First-principles data

crystal, symmetry, method, result
KAlMo2O8, P-3m1, r²SCAN, Fröhlich coupling constant α for electrons 7.26; Fröhlich polaron coupling constant for holes 5.26; binding energy E_pol of a hole polaron 370 meV; mean longitudinal optical phonon energy 64 meV
Ba₂P₂TeO₉, P1̄, r²SCAN, Fröhlich coupling constant α for electrons 6.32; Fröhlich polaron coupling constant for holes 9.25; mean longitudinal optical phonon energy 48 meV
Sr2Sn, Pnma, r²SCAN, Fröhlich coupling constant α for electrons 0.520; Eb (electron polaron) 7.7 meV; m*_pol (electron) 0.25 mₑ; Fröhlich polaron coupling constant for holes 0.774; binding energy E_pol of a hole polaron 12 meV; m* (hole polaron) 0.46 mₑ
Ga₅O₈H, P6₃mc, r²SCAN, Fröhlich coupling constant α for electrons 1.25; Eb (electron polaron) 98 meV; m*_pol (electron) 0.35 mₑ; Fröhlich polaron coupling constant for holes 4.41; binding energy E_pol of a hole polaron 367 meV; m* (hole polaron) 18 mₑ
Y2O2(CN2), P63/mmc, r²SCAN, Fröhlich coupling constant α for electrons 2.27; Eb (electron polaron) 156 meV; m*_pol (electron) 1.3 mₑ; mean longitudinal optical phonon energy 66 meV
TaK₃Se₄, Pnma, r2SCAN+rVV10 and r2SCAN, Fröhlich coupling constant α for electrons 6.76; Fröhlich polaron coupling constant for holes 4.48; binding energy E_pol of a hole polaron 77 meV; m* (hole polaron) 5.0 mₑ; mean longitudinal optical phonon energy 16 meV
YCu3S3, R-3, r²SCAN, Fröhlich coupling constant α for electrons 0.900; Eb (electron polaron) 31 meV; m*_pol (electron) 0.92 mₑ; Fröhlich polaron coupling constant for holes 0.769; binding energy E_pol of a hole polaron 26 meV; m* (hole polaron) 0.74 mₑ
MoAlLaO₆, P312, r²SCAN, Fröhlich coupling constant α for electrons 3.65; Eb (electron polaron) 232 meV; m*_pol (electron) 3.1 mₑ; Fröhlich polaron coupling constant for holes 4.73; binding energy E_pol of a hole polaron 312 meV; mean longitudinal optical phonon energy 61 meV
Ba₃NaSbO₆, R3̄c, r²SCAN, Fröhlich coupling constant α for electrons 2.23; Eb (electron polaron) 120 meV; m*_pol (electron) 0.68 mₑ; Fröhlich polaron coupling constant for holes 5.45; binding energy E_pol of a hole polaron 308 meV; mean longitudinal optical phonon energy 52 meV
Mg3TeO6, R-3, r²SCAN, Fröhlich coupling constant α for electrons 1.83; Eb (electron polaron) 148 meV; m*_pol (electron) 0.63 mₑ; mean longitudinal optical phonon energy 79 meV
AgSiP, R3m, r²SCAN, Fröhlich coupling constant α for electrons 0.043; Eb (electron polaron) 1.3 meV; m*_pol (electron) 0.18 mₑ; Fröhlich polaron coupling constant for holes 0.085; binding energy E_pol of a hole polaron 2.5 meV; m* (hole polaron) 0.37 mₑ
AgScCr2O8, I-4m2, r²SCAN, Fröhlich coupling constant α for electrons 2.44; Eb (electron polaron) 122 meV; m*_pol (electron) 2.3 mₑ; Fröhlich polaron coupling constant for holes 3.20; binding energy E_pol of a hole polaron 162 meV; m* (hole polaron) 4.8 mₑ
SrAgSF, P4/nmm, r²SCAN, Fröhlich coupling constant α for electrons 2.45; Eb (electron polaron) 67 meV; m*_pol (electron) 0.62 mₑ; Fröhlich polaron coupling constant for holes 4.95; binding energy E_pol of a hole polaron 146 meV; mean longitudinal optical phonon energy 26 meV
GaInZn₃O₆, R3m, r²SCAN, Fröhlich coupling constant α for electrons 1.01; Eb (electron polaron) 67 meV; m*_pol (electron) 0.27 mₑ; Fröhlich polaron coupling constant for holes 3.55; binding energy E_pol of a hole polaron 243 meV
ScVO2(SeO3)2, P21/c, r²SCAN, Fröhlich coupling constant α for electrons 8.75; Fröhlich polaron coupling constant for holes 4.15; binding energy E_pol of a hole polaron 290 meV; mean longitudinal optical phonon energy 65 meV
InCaF₃, R3m, r²SCAN, Fröhlich coupling constant α for electrons 3.10; Eb (electron polaron) 136 meV; m*_pol (electron) 1.0 mₑ; Fröhlich polaron coupling constant for holes 5.98; mean longitudinal optical phonon energy 42 meV
Ga₂Cu₂SeS₃, C2, r²SCAN, Fröhlich coupling constant α for electrons 0.220; Eb (electron polaron) 8.5 meV; m*_pol (electron) 0.16 mₑ; Fröhlich polaron coupling constant for holes 0.437; binding energy E_pol of a hole polaron 17 meV; mean longitudinal optical phonon energy 38 meV
B1 barium oxide, -, r²SCAN, Fröhlich coupling constant α for electrons 2.92; Eb (electron polaron) 152 meV; m*_pol (electron) 0.99 mₑ; Fröhlich polaron coupling constant for holes 4.78; binding energy E_pol of a hole polaron 257 meV; mean longitudinal optical phonon energy 50 meV
ScGaO3, C2/c, r²SCAN, Fröhlich coupling constant α for electrons 1.77; Eb (electron polaron) 141 meV; m*_pol (electron) 0.75 mₑ; Fröhlich polaron coupling constant for holes 3.93; binding energy E_pol of a hole polaron 325 meV; m* (hole polaron) 7.5 mₑ
Mg2HgCdS4, I-42m, r²SCAN, Fröhlich coupling constant α for electrons 0.937; Eb (electron polaron) 30 meV; m*_pol (electron) 0.26 mₑ; Fröhlich polaron coupling constant for holes 1.90; binding energy E_pol of a hole polaron 62 meV; m* (hole polaron) 1.4 mₑ
AgC₃O₂N₄H₃, P1̄, r2SCAN+rVV10 and r2SCAN, Fröhlich coupling constant α for electrons 6.88; mean longitudinal optical phonon energy 21 meV
SrAg₂C₂O₆, P3̄, r2SCAN+rVV10 and r2SCAN, Fröhlich coupling constant α for electrons 2.94; Eb (electron polaron) 126 meV; m*_pol (electron) 1.2 mₑ; Fröhlich polaron coupling constant for holes 7.35; mean longitudinal optical phonon energy 42 meV
Ba₂ZnB₂O₆, R3̄m, r²SCAN, Fröhlich coupling constant α for electrons 2.42; Eb (electron polaron) 132 meV; m*_pol (electron) 0.75 mₑ; Fröhlich polaron coupling constant for holes 4.74; binding energy E_pol of a hole polaron 258 meV; mean longitudinal optical phonon energy 53 meV
Sr₆SbP₃, P2₁/m, r2SCAN+rVV10 and r2SCAN, Fröhlich coupling constant α for electrons 0.883; Eb (electron polaron) 24 meV; m*_pol (electron) 0.32 mₑ; Fröhlich polaron coupling constant for holes 1.81; binding energy E_pol of a hole polaron 49 meV
Y₂Ba₃F₁₂, P4/mbm, r²SCAN, Fröhlich coupling constant α for electrons 6.66; mean longitudinal optical phonon energy 39 meV
LaOSe, Cmce, r²SCAN, Fröhlich coupling constant α for electrons 1.83; Eb (electron polaron) 74 meV; m*_pol (electron) 0.97 mₑ; Fröhlich polaron coupling constant for holes 1.68; binding energy E_pol of a hole polaron 67 meV; m* (hole polaron) 0.95 mₑ
CuLuS₂, P3m1, r²SCAN, Fröhlich coupling constant α for electrons 1.08; Eb (electron polaron) 36 meV; m*_pol (electron) 0.92 mₑ; Fröhlich polaron coupling constant for holes 0.923; binding energy E_pol of a hole polaron 31 meV; m* (hole polaron) 0.76 mₑ
Bi₂BaF₁₂, P1̄, r2SCAN+rVV10 and r2SCAN, Fröhlich coupling constant α for electrons 5.37; Eb (electron polaron) 181 meV; m*_pol (electron) 4.5 mₑ; mean longitudinal optical phonon energy 31 meV
Sc₃YO₆, P2₁/m, r²SCAN, Fröhlich coupling constant α for electrons 2.35; Eb (electron polaron) 194 meV; m*_pol (electron) 1.7 mₑ; Fröhlich polaron coupling constant for holes 2.86; binding energy E_pol of a hole polaron 239 meV; m* (hole polaron) 3.2 mₑ
La2SnO5, Pnma, r²SCAN, Fröhlich coupling constant α for electrons 2.10; Eb (electron polaron) 127 meV; m*_pol (electron) 0.73 mₑ; mean longitudinal optical phonon energy 59 meV
PdBaTeO₆, P312, r²SCAN, Fröhlich coupling constant α for electrons 3.55; Eb (electron polaron) 152 meV; m*_pol (electron) 4.0 mₑ; Fröhlich polaron coupling constant for holes 4.54; binding energy E_pol of a hole polaron 201 meV; m* (hole polaron) 10 mₑ
lithium triniobate (LiNb₃O₈), Cmcm, r²SCAN, Fröhlich coupling constant α for electrons 3.12; Eb (electron polaron) 256 meV; mean longitudinal optical phonon energy 79 meV